Calculated properties

When Be2Si2P3As (C2) is calculated with DFT (PBEsol), the volume of the unit cell is 272.1 Å³, the number of atoms in the cell is 16 and the volume per atom is 17.01 Å³.